r2SCAN+U gives SrLa2Co3O9 in P1 a formation energy relative to the convex hull of 20 meV atom⁻¹ and a mass per unit volume of 6.69 g/cm3.